Calculated properties

With DFT-r2SCAN, we obtain for hexagonal Ca$_3$AlN$_3$ (P6$_3$/m) a minimum aluminum–nitrogen bond distance d$_{min}$ of 1.83 angstrom and a minimum calcium–nitrogen bond distance d$_{min}$ of 2.39 angstrom.

With DFT-r2SCAN, we obtain for BaSrCa4 (F-43m) a shortest Ca–Ca bond length of 3.78 angstrom, a minimum barium–calcium bond distance d$_{min}$ of 4.44 angstrom and a minimum strontium–calcium bond distance d$_{min}$ of 4.44 angstrom.

Calculations on tetragonal Mo$_8$Cr (I4/mmm) with DFT-r2SCAN yield a minimum molybdenum–chromium bond distance d$_{min}$ of 2.69 angstrom and a shortest Mo–Mo bond length of 2.70 angstrom.

Calculations on triclinic CuIn$_2$GeO$_6$ (P1) with DFT-r2SCAN yield a minimum germanium–oxygen bond distance d$_{min}$ of 1.83 angstrom, a minimum copper–oxygen bond distance d$_{min}$ of 1.95 angstrom and a minimum indium–oxygen bond distance d$_{min}$ of 2.08 angstrom.